Computed values

| Formula | Symmetry | Method | Result |
|---|---|---|---|
| monoclinic Ga4 Sn2 Sr3 | #12 | r²SCAN | orbital-resolved DOS at E<sub>F</sub> for Sr 4d (eV⁻¹ per Sr atom) 0.35; orbital-resolved DOS at E<sub>F</sub> for Ga 4s (eV⁻¹ per Ga atom) 0.017; orbital-resolved DOS at E<sub>F</sub> for Ga 4p (eV⁻¹ per Ga atom) 0.21; orbital-resolved DOS at E<sub>F</sub> for Sn 5s (eV⁻¹ per Sn atom) 0.009; orbital-resolved DOS at E<sub>F</sub> for Sn 5p (eV⁻¹ per Sn atom) 0.14 |
| Mg2Ni3Zn | P63/mmc | r²SCAN | orbital-resolved DOS at E<sub>F</sub> for Ni 3d (eV⁻¹ per Ni atom) 0.83; orbital-resolved DOS at E<sub>F</sub> for Zn 3d (eV⁻¹ per Zn atom) 0.021 |
| orthorhombic Al14 Ga1 Ge1 | #38 | r²SCAN | orbital-resolved DOS at E<sub>F</sub> for Ga 4s (eV⁻¹ per Ga atom) 0.10; orbital-resolved DOS at E<sub>F</sub> for Ga 4p (eV⁻¹ per Ga atom) 0.23; orbital-resolved DOS at E<sub>F</sub> for Al 3p (eV⁻¹ per Al atom) 0.24; orbital-resolved DOS at E<sub>F</sub> for Ge 4s (eV⁻¹ per Ge atom) 0.098; orbital-resolved DOS at E<sub>F</sub> for Ge 4p (eV⁻¹ per Ge atom) 0.25 |
| trigonal Au1 Co1 Sb2 | #164 | r²SCAN | orbital-resolved DOS at E<sub>F</sub> for Co 3d (eV⁻¹ per Co atom) 0.87; orbital-resolved DOS at E<sub>F</sub> for Au 5d (eV⁻¹ per Au atom) 0.13; orbital-resolved DOS at E<sub>F</sub> for Sb 5s (eV⁻¹ per Sb atom) 0.073; orbital-resolved DOS at E<sub>F</sub> for Sb 5p (eV⁻¹ per Sb atom) 0.37 |
| sudburyite (PdSb) | P63/mmc | r²SCAN | orbital-resolved DOS at E<sub>F</sub> for Pd 4d (eV⁻¹ per Pd atom) 0.24; orbital-resolved DOS at E<sub>F</sub> for Sb 5s (eV⁻¹ per Sb atom) 0.095; orbital-resolved DOS at E<sub>F</sub> for Sb 5p (eV⁻¹ per Sb atom) 0.43 |
| tetragonal Al2 Ba1 Si2 | #139 | r²SCAN | orbital-resolved DOS at E<sub>F</sub> for Ba 5d (eV⁻¹ per Ba atom) 0.16; orbital-resolved DOS at E<sub>F</sub> for Al 3p (eV⁻¹ per Al atom) 0.21; orbital-resolved DOS at E<sub>F</sub> for Si 3p (eV⁻¹ per Si atom) 0.32 |
| tetragonal Cr4 Fe1 Nb5 | #123 | r²SCAN | orbital-resolved DOS at E<sub>F</sub> for Nb 4d (eV⁻¹ per Nb atom) 0.44; orbital-resolved DOS at E<sub>F</sub> for Cr 3d (eV⁻¹ per Cr atom) 0.86; orbital-resolved DOS at E<sub>F</sub> for Fe 3d (eV⁻¹ per Fe atom) 0.37 |
| monoclinic Al1 Cu1 Pd4 | #12 | r²SCAN | orbital-resolved DOS at E<sub>F</sub> for Pd 4d (eV⁻¹ per Pd atom) 0.25; orbital-resolved DOS at E<sub>F</sub> for Cu 3d (eV⁻¹ per Cu atom) 0.17; orbital-resolved DOS at E<sub>F</sub> for Al 3p (eV⁻¹ per Al atom) 0.23 |